Calculated properties

formula	space group	system	method	remark	result
FeBe<sub>3</sub>	P4/mmm, #123	-0.8% uniaxial strain along [110]	r2SCAN-L	not the ground state; doubtful: it relaxed to a cell whose proportions differ from the given one's by over 8%	electronic DOS in a window of about ±0.4 eV centered on the Fermi energy 0.400 states/eV per atom; largest on-site spin moment 1.477 μ_B; strain-induced change in total energy 0.345 meV atom⁻¹; uniaxial stress (tension positive) -1.365 GPa
YPt<sub>3</sub>(100) contact on krypton difluoride (112)	-	-	r2SCAN+rVV10 with HSE06 band edges	this method failed a lab check: a barrier's change between two metals on one substrate	electron barrier height 0.468 eV; hole barrier height 4.18 eV
ScMnGa	Imma, #74	-	DFT (r2SCAN)	With all its spins parallel, the crystal lies 35 meV per spin above this order in r2SCAN, which is far less than in the model. So its spins don't follow the model, and none of these values can be relied on	mean local plus induced spin moment per Mn atom 3.14 μ_B
Ge<sub>2</sub>OF<sub>4</sub>	Cc, #9	hole transport	HSE06 + spin-orbit coupling	The holes are so heavy that they may hop rather than move in bands, which the calculation assumes	Seebeck coefficient S at T = 300 K and doping concentration 1e+18 cm⁻³ 691 uV/K; Seebeck coefficient S at T = 300 K and doping concentration 1e+19 cm⁻³ 492 uV/K; Seebeck coefficient S at T = 300 K and doping concentration 1e+20 cm⁻³ 294 uV/K; Seebeck coefficient S at T = 300 K and doping concentration 1e+21 cm⁻³ 112 uV/K
MnIn<sub>2</sub>PaO<sub>6</sub>	R3, #146	-	hybrid DFT (HSE06)	-	largest absolute integrated magnetization in any Mn atomic sphere 4.29 μ_B; largest absolute integrated magnetization in any Pa atomic sphere 0.77 μ_B
Rb3Al2Bi3	Cmcm	-	r2SCAN+rVV10	-	energy above the convex hull 0.0 meV atom⁻¹; E<sub>coh</sub> 2.60 eV atom⁻¹; mass density 5.02 g/cc; SOC-corrected formation energy -0.376 eV atom⁻¹
TiTa<sub>3</sub>Si<sub>2</sub>	Fmm2, #42	+1.5% biaxial strain in the (001) plane	MS-PBEl	-	electronic DOS in a window of about ±0.2 eV centered on the Fermi energy 0.603 states/eV per atom
Be<sub>2</sub>(BO<sub>3</sub>)F	R-3c, #167	-	hybrid DFT (HSE06)	-	theoretical minimum direct energy gap 8.16 eV; theoretical band-gap energy (incl. SOC) 8.16 eV
SbTeAt	C2/m, #12	-	r2SCAN+rVV10	-	volume 37 Å3/atom
ScAlGe	Cmcm, #63	-	DFT (r2SCAN)	-	E<sub>form</sub> -0.6 eV atom⁻¹
Sr<sub>2</sub>NCl	R-3m, #166	-	RPA@r2SCAN	-	E<sub>form</sub> -1.6 eV atom⁻¹
B<sub>2</sub>AsP	P-4m2, #115	C-on-As substitution (CAs), in the growth that favours it most	r2SCAN with HSE06 band edges	-	midgap formation energy 1.37 eV
IrO2	P42/mnm	Na substituting for Ir, 1 in 8	rMS-RPBEl	-	electronic DOS in a window of about ±0.4 eV centered on the Fermi energy 0.526 states/eV per atom
LiTbSe<sub>2</sub>	R-3m, #166	-	DFT (r2SCAN)	-	mass density 5.76 g/cc; formation energy with respect to competing phases -50 meV atom⁻¹
Li3Pa3USe8	R-3m	-	DFT (r2SCAN)	-	volume magnetization μ<sub>0M</sub> 0.24 T; DOS spin polarization at E<sub>F</sub> 100 %
BaPt<sub>3</sub>Au<sub>2</sub>	P6/mmm, #191	-	DFT (r2SCAN)	-	mass density 15.21 g/cc; formation energy with respect to competing phases 3 meV atom⁻¹; E<sub>coh</sub> 4.88 eV atom⁻¹; electronic density of states at the Fermi level N(E<sub>F</sub>) 0.61 per eV per atom